Computed values

With DFT (r2SCAN), we obtain for CoPd3S (space group R-3c) a total magnetic moment per formula unit of 0.00 μB.
Calculations on PbZrO4 (space group I41/a) with r²SCAN+rVV10 yield a total magnetic moment per formula unit of 0.00 μB.
With r²SCAN+U, we obtain for trirutile LiV₂F₆ a total magnetic moment per formula unit of 5.00 μB.
Calculations on VNi2Si2 (space group I4/mmm) with TM (remark: another spin order may be lower) yield a total magnetic moment per formula unit of 1.06 μB.
With r²SCAN+rVV10, we obtain for Cs₃Cu₂NpBr₉ (space group No. 12) a total magnetic moment per formula unit of 0.00 μB.
Calculations on LiMnPO₄ (space group No. 82) with mBJ (remark: other calculations of this phase find no net moment) yield a total magnetic moment per formula unit of 5.00 μB.
Calculations on La₄Ti₃O₁₂ (space group No. 2) with DFT (r2SCAN) yield a total magnetic moment per formula unit of 0.00 μB.
Calculations on CuAu₂TaTe₄ (space group No. 111) with DFT (r2SCAN) yield a total magnetic moment per formula unit of 0.00 μB.
Calculations on Sr₇Pa₄WF₄₄ (space group No. 1) with DFT (r2SCAN) (remark: the magnetic order is undecided) yield a total magnetic moment per formula unit of 2.00 μB.
With hybrid DFT (HSE06), we obtain for rhombohedral LaFeO₃ (space group No. 167) (remark: other calculations of this phase find no net moment) a total magnetic moment per formula unit of 5.0 μB.
With r²SCAN+U+rVV10, we obtain for KTi₂Br₇ (space group No. 11) a total magnetic moment per formula unit of 0.00 μB.
With DFT (r2SCAN), we obtain for L12 LaPb₃ (space group No. 221) a total magnetic moment per formula unit of 0.00 μB.
Calculations on Bi₃InS₆ (space group No. 160) with r²SCAN+rVV10 yield a total magnetic moment per formula unit of 0.00 μB.
With DFT (r2SCAN), we obtain for Y₂O₂Te (space group No. 139) a total magnetic moment per formula unit of 0.00 μB.
With DFT (r2SCAN), we obtain for RbMo₃S₃ (space group No. 176) a total magnetic moment per formula unit of 0.00 μB.
Calculations on TaWC₂ (space group No. 194) with DFT (r2SCAN) yield a total magnetic moment per formula unit of 0.00 μB.
With DFT (r2SCAN), we obtain for K3Cd2PdF9 (space group P-3m1) a total magnetic moment per formula unit of 0.00 μB.
With DFT (r2SCAN), we obtain for Na₂TaNbS₄ (space group No. 51) a total magnetic moment per formula unit of 0.00 μB.
With DFT (PBEsol), we obtain for Pd₂TiTe₂ (space group No. 115) a total magnetic moment per formula unit of 0.00 μB.
With DFT (r2SCAN), we obtain for NbWCo₂ (space group No. 160) (remark: the magnetic order is undecided) a total magnetic moment per formula unit of 0.01 μB.
Calculations on Rb₃La₂PuS₆ (space group No. 12) with r²SCAN+rVV10 yield a total magnetic moment per formula unit of 5.00 μB.
With DFT (r2SCAN), we obtain for NbVO₅ (space group No. 9) a total magnetic moment per formula unit of 0.00 μB.
Calculations on BaZnS₂ (space group No. 152) with HSEsol yield a total magnetic moment per formula unit of 0.00 μB.
Calculations on Ag8Hg16In7RhSe32 (space group P1) with r²SCAN+rVV10 yield a total magnetic moment per formula unit of 0.00 μB.